Simulation summary

Within r2SCAN+rVV10, La2NF2 (No. 164) is found to have a bulk modulus of 111 GPa. the interface of In0.5Al0.4375Ga0.0625As with InP, pseudomorphic on InP(001) was studied in HSE06 + spin-orbit coupling, where its electron barrier from the first layer into the second equals -0.130 eV, its hole barrier from the first layer into the second equals 0.211 eV, its calculated first layer's gap equals 1.30 eV and its calculated second layer's gap equals 1.38 eV.